BaLaPuO6 (space group P-31c) by HSE06 hybrid DFT -> calculated band gap 3.26 eV
Al3InPSb3 (space group Pm) by HSE06 hybrid DFT -> calculated band gap 0.59 eV
ThRuH6 (space group R-3m) by HSE06 hybrid DFT -> calculated band gap 3.28 eV
RbCdBiI6 (space group P312) by HSE06 hybrid DFT -> calculated band gap 3.60 eV
Co(HSeO3)2·2H2O (space group P21/c) by HSE06 hybrid DFT -> calculated band gap 4.43 eV
LiIn3Sb2Te2 (space group P-4m2) by B3LYP -> calculated band gap 1.26 eV
chalcopyrite AgFeSe2 (space group I-42d) by r2SCAN+D4 -> calculated band gap 0.66 eV [lab value: band gap 0.23 eV (chalcopyrite)]
BaSm2O4 (space group Pnma) by HSE06 hybrid DFT (remark: 4f levels left out) -> calculated band gap 4.62 eV
YNbN2 (space group R-3m) by BLYP -> calculated band gap 0.00 eV
BaTa(PO4)2 (space group C2/m) by HSE06 hybrid DFT -> calculated band gap 2.11 eV
Ba4CrTa3O12 (space group Im-3m) by HSE06 hybrid DFT -> calculated band gap 0.00 eV
Ba2MgAs2 (space group Ibam) by HSE06 hybrid DFT -> calculated band gap 1.27 eV
Ti4AlSnC2 (space group P-6m2) by HSE12s -> calculated band gap 0.00 eV
Cs3Rb2I5 (space group C2/m) by HSE06 hybrid DFT -> calculated band gap 4.94 eV
K2MgSnTe4 (space group I-42m) by HSE06 hybrid DFT -> calculated band gap 1.62 eV
BaPdO3 (space group C2/m), (100) face, 9.7 Å thick by HSE06 hybrid DFT -> calculated band gap 3.31 eV
VS2Br2 (space group C2/m) by HSE06 hybrid DFT -> calculated band gap 2.56 eV
LaSbO3 (space group Pnma) by HSE06 hybrid DFT -> calculated band gap 0.94 eV
aluminum orthoborate (space group P6322) by HSE06 hybrid DFT -> calculated band gap 5.51 eV
Nb6Cu3Ag (space group Amm2), (010) biaxial strain, ε = -0.75% by DFT (PBEsol) -> calculated band gap 0.00 eV
CuIn5 (space group P4/mmm), (100) biaxial strain, ε = -1.5% by r2SCAN meta-GGA -> calculated band gap 0.00 eV
Co(CH4N2S)2(SCN)2 (space group P-1) by HSE06 hybrid DFT -> calculated band gap 3.37 eV
TiWNi2Al4 (space group Pmm2) by r2SCAN-L -> calculated band gap 0.00 eV
Nd2(C2O4)3·6H2O (space group P-1) by HSE06 hybrid DFT (remark: 4f levels left out) -> calculated band gap 4.92 eV
BaP3 (space group C2/m) by HSE06 hybrid DFT -> calculated band gap 1.18 eV
Cs2(OH)Br (space group P21/m) by HSE06 hybrid DFT -> calculated band gap 5.00 eV
Al2O(P2O7) (space group C2/c) by HSE06 hybrid DFT -> calculated band gap 6.85 eV [lab value: Al2O(P2O7) (phase not stated): optical gap 8.1 eV]
AuBiTe (space group C2/c), +2.4% biaxial strain in the (001) plane, other dimensions held by r2SCAN meta-GGA -> calculated band gap 0.27 eV
LuMgTiH7 (space group Pm) by r2SCAN+rVV10 -> calculated band gap 0.00 eV
Mn2CoS2O4 (space group Cm), +0.8% axial strain in the [010] direction by HISS -> calculated band gap 0.00 eV
rhombohedral cesium germanium bromide (space group R3m), lattice parameters and atomic positions from r2SCAN+rVV10 by LC-ωPBE -> calculated band gap 5.70 eV
CeHCl2 (space group P63/mmc) by HSE06+D3(BJ) (remark: doubtful) -> calculated band gap 3.70 eV